Rh6GeB3 in P21/m | r2SCAN | D(E_F) 0.61 per eV per atom
triclinic SnAu2Pd4 in P1 | r2SCAN | D(E_F) 0.32 per eV per atom
monoclinic Sn3AsTe2 in C2/c | r2SCAN+rVV10 | D(E_F) 0.47 per eV per atom
tetragonal CrMo4Nb3 in P4/mmm | r2SCAN | D(E_F) 0.51 per eV per atom
rhombohedral GaPdIr2Sc4 in R-3m | r2SCAN | D(E_F) 0.52 per eV per atom
tetragonal Pd9CrTe2 in P4/mmm | r2SCAN | D(E_F) 0.80 per eV per atom
cubic InAuNb6 in Pm-3 | r2SCAN | D(E_F) 1.50 per eV per atom
HfNb2Te4Se2 in P3m1 | r2SCAN+rVV10 | D(E_F) 0.23 per eV per atom